Calculated properties

| compound | symmetry | functional | bandwidth × quantum efficiency [GHz] | QE at 580 nm [%] |
|---|---|---|---|---|
| MgB9N | R-3m, rhombohedral | a photodiode's simulation (drift-diffusion, with HSE06's gap and AMSET on r2SCAN's bands) | 0.00 | 0.00 |